Formula  Symmetry  Method  Result
ZrC2  P6/mmm  DFT (PBEsol)  conventional cell volume (Z = 1) 28.18 Å³
Ga(OH)F2  P1, no. 1  r2SCAN+rVV10  volume of the unit cell 93.00 Å³; number of formula units Z 2
AuSnSb  P4222  DFT (PBEsol)  conventional cell volume (Z = 4) 303.6 Å³
C18H4F4N4S4  P-1, no. 2  r2SCAN+D3(BJ)  volume of the unit cell (Z = 1) 407.8 Å³; volume per atom 11.99 Å³
CaCr2SnO6  C2, no. 5  PBE+U  unit cell volume (40 atoms) 491.2 Å³
BaRh2O6  P-31m, no. 162  DFT (PBEsol)  unit cell volume (9 atoms) 129.8 Å³; volume per atom 14.43 Å³
Ti2Ag5  I4/mmm, no. 139  DFT (PBEsol)  conventional cell volume (Z = 2) 232.8 Å³; volume per atom 16.63 Å³
ScMg5  P3m1, no. 156  DFT (r2SCAN)  unit cell volume (Z = 4) 552.0 Å³
Zr2NbVSi4  Pmmm  DFT (PBE)  unit-cell volume 130.4 Å³; number of atoms in the cell 8
LiNi3  P6_3/mmc, no. 194  DFT (r2SCAN)  conventional cell volume (Z = 2) 84.56 Å³
Nb4VC4  I4/m, no. 87  DFT (PBEsol)  volume of the conventional unit cell (18 atoms) 209.1 Å³
L21 ZrPd2In  -  DFT (r2SCAN)  unit cell volume 285.0 Å³; number of atoms in the cell 16